{"compound": "tetragonal HfSr2O4", "space_group": "P4_2/ncm, No. 138", "method": "r2SCAN, harmonic", "highest lattice vibrational frequency from the r2SCAN meta-GGA [cm^-1]": 822, "lowest cell-doubling phonon frequency (r2SCAN, negative if imaginary) [cm^-1]": 35, "high-to-low edge ratio of the lowest-lying vibrational band gap at the r2SCAN level (1 if no gap opens)": 1.11, "volumetric heat capacity at 298 K in the harmonic approximation (r2SCAN) [MJ/(m³·K)]": 2.285}
{"compound": "orthorhombic Pt8Sr2P", "space_group": "Amm2, No. 38", "method": "r2SCAN, harmonic", "highest lattice vibrational frequency from the r2SCAN meta-GGA [cm^-1]": 442, "lowest cell-doubling phonon frequency (r2SCAN, negative if imaginary) [cm^-1]": 32, "high-to-low edge ratio of the lowest-lying vibrational band gap at the r2SCAN level (1 if no gap opens)": 1.09, "r2SCAN rms vibrational amplitude of Pt per Cartesian direction at 0 K [Å]": 0.03046, "mean force constant of Pt (r2SCAN) [N/m]": 176, "r2SCAN rms vibrational amplitude of Pt per Cartesian direction at 298 K [Å]": 0.073}